| Formula | Space group | Case | Theory | Result |
|---|---|---|---|---|
| ScZrBi | I4/mmm, no. 139 | - | HSE06 | computed band gap 0.00 eV |
| YCl3 | C2/m, no. 12 | 300 K | r²SCAN+rVV10 | frequency below which heat is carried in 100 nm grains (50%) 37 cm-1; frequency below which heat is carried in 100 nm grains (90%) 111 cm-1 |
| ordered HfTa0.5Nb0.5C2 | P2/m, no. 10 | - | r2SCAN | states at Fermi level with spin-orbit coupling 0.30 per eV per atom; cohesive energy with spin-orbit coupling 7.95 eV/atom |
| K3BrF2 | Immm, no. 71 | - | r²SCAN+rVV10 | field gradient Vzz (Br) 1.45 ×10²¹ V/m²; field gradient's asymmetry (Br) 0.33; quadrupole coupling size (Br) 10.8 MHz; highest NQR line (Br) 5.49 MHz; field gradient Vzz (F) 0.183 ×10²¹ V/m²; field gradient's asymmetry (F) 0.57 |